Calculated properties

At the r2SCAN+rVV10 level, TlICl5 in C2/c shows a Tl 6s electron count per atom (filled states) of 1.5, a thallium 6s band centre (filled states only, Fermi level at zero) of -4.50 eV, a Tl 6p electron count per atom (filled states) of 1.1, an I 5p electron count per atom (filled states) of 3.9, a Cl 3p electron count per atom (filled states) of 5.3 and a chlorine 3p band centre (filled states only, Fermi level at zero) of -2.45 eV. At the r2SCAN+rVV10 level, LaCeO2I2 in P4mm, tetragonal shows a La 5d electron count per atom (filled states) of 1.3, a La 5d-band center vs. VBM (occupied states) of -4.87 eV, a La 4f electron count per atom (filled states) of 0.2, a La 4f-band center vs. VBM (occupied states) of -4.04 eV, a Ce 5d electron count per atom (filled states) of 1.2 and a Ce 5d-band center vs. VBM (occupied states) of -4.85 eV. At the r2SCAN level, NbMn in Pm-3m, cubic shows a Nb 4d electron count per atom (filled states) of 4.3, a niobium 4d band centre (filled states only, Fermi level at zero) of -2.79 eV, a Mn 3d electron count per atom (filled states) of 5.9 and a manganese 3d band centre (filled states only, Fermi level at zero) of -1.91 eV. At the r2SCAN level, AgBiP2O7 in P21/c, monoclinic shows a P 3p electron count per atom (filled states) of 1.1, a P 3p-band center vs. VBM (occupied states) of -6.26 eV, an O 2p electron count per atom (filled states) of 5.0 and an O 2p-band center vs. VBM (occupied states) of -3.92 eV. According to r2SCAN+rVV10, MnNbTe2 in Cmce, orthorhombic has a Te 5p electron count per atom (filled states) of 4.3 and a tellurium 5p band centre (filled states only, Fermi level at zero) of -3.54 eV. According to r2SCAN, VNiPd2As2 in Pmc21, orthorhombic has a V 3d electron count per atom (filled states) of 4.0, a vanadium 3d band centre (filled states only, Fermi level at zero) of -1.82 eV, a Ni 3d electron count per atom (filled states) of 8.9, a nickel 3d band centre (filled states only, Fermi level at zero) of -2.27 eV, a Pd 4d electron count per atom (filled states) of 9.2 and a palladium 4d band centre (filled states only, Fermi level at zero) of -3.48 eV. At the r2SCAN level, Rb2Al(IO3)6 in R-3, rhombohedral shows an O 2p electron count per atom (filled states) of 4.9 and an oxygen 2p band centre (filled states only, Fermi level at zero) of -2.26 eV. At the r2SCAN level, Y4Pd2In5 in P2/m, monoclinic shows an In 5p electron count per atom (filled states) of 2.2 and an indium 5p band centre (filled states only, Fermi level at zero) of -2.36 eV. At the r2SCAN level, NiCu12Au3 in P4/mmm, tetragonal shows a Ni 3d electron count per atom (filled states) of 9.0, a nickel 3d band centre (filled states only, Fermi level at zero) of -1.40 eV, a Cu 3d electron count per atom (filled states) of 9.8, a copper 3d band centre (filled states only, Fermi level at zero) of -2.77 eV, an Au 5d electron count per atom (filled states) of 9.7 and a gold 5d band centre (filled states only, Fermi level at zero) of -5.29 eV. According to r2SCAN, KPt5 in P6/mmm, hexagonal has a K 3p electron count per atom (filled states) of 6.0, a potassium 3p band centre (filled states only, Fermi level at zero) of -13.03 eV, a Pt 5d electron count per atom (filled states) of 8.9 and a platinum 5d band centre (filled states only, Fermi level at zero) of -2.90 eV. According to r2SCAN+rVV10, Nb3TeAt7 in P3m1, trigonal has a Nb 4d electron count per atom (filled states) of 4.2, a Nb 4d-band center vs. VBM (occupied states) of -1.94 eV, a Te 5s electron count per atom (filled states) of 1.8, a Te 5s-band center vs. VBM (occupied states) of -11.02 eV, a Te 5p electron count per atom (filled states) of 4.1 and a Te 5p-band center vs. VBM (occupied states) of -2.63 eV. According to r2SCAN, RbCO2F in P21/m, monoclinic has a Rb 4p electron count per atom (filled states) of 6.0, a Rb 4p-band center vs. VBM (occupied states) of -8.07 eV, a C 2p electron count per atom (filled states) of 1.5, a C 2p-band center vs. VBM (occupied states) of -5.47 eV, an O 2p electron count per atom (filled states) of 4.7 and an O 2p-band center vs. VBM (occupied states) of -2.49 eV. At the r2SCAN level, La2Ru2Zn15 in R-3m, rhombohedral shows a La 5d electron count per atom (filled states) of 3.1, a lanthanum 5d band centre (filled states only, Fermi level at zero) of -2.05 eV, a La 4f electron count per atom (filled states) of 0.2, a lanthanum 4f band centre (filled states only, Fermi level at zero) of -1.48 eV, a Ru 4d electron count per atom (filled states) of 7.8 and a ruthenium 4d band centre (filled states only, Fermi level at zero) of -2.01 eV. At the r2SCAN level, Eu2Sc2Ge2O in I4/mmm, tetragonal shows a Eu 5d electron count per atom (filled states) of 1.5, a europium 5d band centre (filled states only, Fermi level at zero) of -2.93 eV, a Eu 4f electron count per atom (filled states) of 6.8, a europium 4f band centre (filled states only, Fermi level at zero) of -0.39 eV, a Sc 3d electron count per atom (filled states) of 1.6 and a scandium 3d band centre (filled states only, Fermi level at zero) of -2.93 eV. According to r2SCAN, YV6Sn2Ge4 in P6/mmm has a Sn 5p electron count per atom (filled states) of 2.9, a tin 5p band centre (filled states only, Fermi level at zero) of -2.74 eV, a Ge 4s electron count per atom (filled states) of 1.4, a germanium 4s band centre (filled states only, Fermi level at zero) of -8.76 eV, a Ge 4p electron count per atom (filled states) of 2.9 and a germanium 4p band centre (filled states only, Fermi level at zero) of -3.09 eV. According to r2SCAN+rVV10, C4H8N10O4 in P21/c, monoclinic has a N 2p electron count per atom (filled states) of 3.1 and a N 2p-band center vs. VBM (occupied states) of -5.04 eV. At the r2SCAN+U level, FeB4O7 in P21/m, monoclinic shows a Fe 3d electron count per atom (filled states) of 6.2, a Fe 3d-band center vs. VBM (occupied states) of -3.44 eV, a B 2p electron count per atom (filled states) of 1.1, a B 2p-band center vs. VBM (occupied states) of -7.83 eV, an O 2p electron count per atom (filled states) of 4.9 and an O 2p-band center vs. VBM (occupied states) of -5.58 eV. According to r2SCAN, Cu6Zn5Si in Cmmm, orthorhombic has a Cu 3d electron count per atom (filled states) of 9.8, a copper 3d band centre (filled states only, Fermi level at zero) of -3.77 eV, a Zn 3d electron count per atom (filled states) of 10, a zinc 3d band centre (filled states only, Fermi level at zero) of -7.96 eV, a Si 3p electron count per atom (filled states) of 3.7 and a silicon 3p band centre (filled states only, Fermi level at zero) of -4.63 eV. According to r2SCAN, Mg3Pt2Cu in Cmmm, orthorhombic has a Pt 5d electron count per atom (filled states) of 9.4, a platinum 5d band centre (filled states only, Fermi level at zero) of -3.34 eV, a Cu 3d electron count per atom (filled states) of 9.8 and a copper 3d band centre (filled states only, Fermi level at zero) of -3.10 eV. According to r2SCAN+rVV10, C30H22N6 in P-1, triclinic has a C 2p electron count per atom (filled states) of 2.6, a C 2p-band center vs. VBM (occupied states) of -6.27 eV, a H 1s electron count per atom (filled states) of 0.6, a H 1s-band center vs. VBM (occupied states) of -7.34 eV, a N 2p electron count per atom (filled states) of 3.2 and a N 2p-band center vs. VBM (occupied states) of -5.02 eV. At the r2SCAN+rVV10 level, La3RhSe2 in I4/mmm shows a La 5d electron count per atom (filled states) of 2.0, a lanthanum 5d band centre (filled states only, Fermi level at zero) of -2.96 eV, a La 4f electron count per atom (filled states) of 0.2, a lanthanum 4f band centre (filled states only, Fermi level at zero) of -2.52 eV, a Rh 4d electron count per atom (filled states) of 8.3 and a rhodium 4d band centre (filled states only, Fermi level at zero) of -2.69 eV. At the r2SCAN level, Ba2Au2Zn15 in R-3m shows a Ba 5p electron count per atom (filled states) of 6.0, a barium 5p band centre (filled states only, Fermi level at zero) of -13.18 eV, an Au 5d electron count per atom (filled states) of 9.8, a gold 5d band centre (filled states only, Fermi level at zero) of -4.86 eV, a Zn 3d electron count per atom (filled states) of 10 and a zinc 3d band centre (filled states only, Fermi level at zero) of -7.54 eV. According to r2SCAN+rVV10, C3H10CdCl2O2S in Pna21, orthorhombic has an O 2p electron count per atom (filled states) of 4.9, an O 2p-band center vs. VBM (occupied states) of -3.34 eV, a S 3p electron count per atom (filled states) of 2.7, a S 3p-band center vs. VBM (occupied states) of -4.06 eV, a Cl 3p electron count per atom (filled states) of 5.7 and a Cl 3p-band center vs. VBM (occupied states) of -1.23 eV. According to r2SCAN, Sc6Fe2In in Immm has a Sc 3d electron count per atom (filled states) of 1.8, a scandium 3d band centre (filled states only, Fermi level at zero) of -1.28 eV, a Fe 3d electron count per atom (filled states) of 6.9, an iron 3d band centre (filled states only, Fermi level at zero) of -2.25 eV, an In 5s electron count per atom (filled states) of 1.3 and an indium 5s band centre (filled states only, Fermi level at zero) of -5.83 eV.